Simulation summary

Q: What does r2SCAN+rVV10 give for C₇H₆HgI₂N₂ (space group P2₁/c, no. 14)?
A: The second-order elastic constant C11 is 19.6 GPa, the second-order elastic constant C12 is 10.7 GPa, the second-order elastic constant C13 is 5.2 GPa, the second-order elastic constant C22 is 15.9 GPa, the second-order elastic constant C23 is 8.0 GPa and the second-order elastic constant C33 is 27.0 GPa.